Calculated properties

silver selenogallate (112) surface (No. 115) / r²SCAN+rVV10 / surface ionization energy 5.65 eV
OSnU (No. 129) / r2SCAN / cohesive energy 5.82 eV/atom / density 9.84 g/cm³ / formation energy with spin-orbit coupling -1.959 eV/atom
F₅GaMg (No. 20) / r2SCAN / electronic permittivity 2.13 / ionic permittivity 4.02 / refractive index 1.46 / birefringence 0.021 / reflectance below the gap 0.035 / electronic polarisability 5.01 Å³ per formula unit
kieserite-type CoSeO₄·H₂O / r²SCAN+U and HSE06 / strongest infrared line 3327 cm-1 / strongest infrared line's intensity 2622 km/mol / total infrared intensity 6847 km/mol / highest polar longitudinal frequency 3395 cm-1
B2 VTc(100)/orthorhombic SrSnO₃(010) / r²SCAN+rVV10 / shortest distance across 1.95 Å / interface dipole 0.820 eV
BaCd2P2 (P-3m1) / r²SCAN+rVV10 / bulk modulus 59 GPa
K2UTeO7 (P21/c) / r²SCAN shifted to the HSE06 gap / onset of direct absorption at 1 per μm 4.21 eV / calculated onset above band gap 0.32 eV / onset of direct absorption at 10 per μm 4.56 eV / direct absorption at 589 nm 0.00 per μm / efficiency of an ideal solar cell 0.5 μm thick by direct absorption 0.0 %
Ga₅Yb (No. 139) / r2SCAN / colour CIELAB (L*) 82 / colour CIELAB (a*) -1 / colour CIELAB (b*) -1 / colour CIELAB (C*) 1
GaIn₂PSb₂ (100) surface (No. 119), d_slab = 4.4 Å / r2SCAN / surface electron affinity 3.86 eV
FeO₈PtSr₄ (No. 65) / r²SCAN+U / states at Fermi level with spin-orbit coupling 0.49 per eV per atom
GeLaPt₃ (No. 107) / r2SCAN / bulk modulus 156 GPa
Li3GdSb2 (P-3m1), on the lattice of Li3AcSb2 / PBEsol / magnetic moment 1.16 μB/atom